- monoclinic Au1 Cu2 Pd1 Pt1 in #8: PET-OMat-S (machine-learned potential) unit cell volume 146.1 Å³, number of formula units Z 2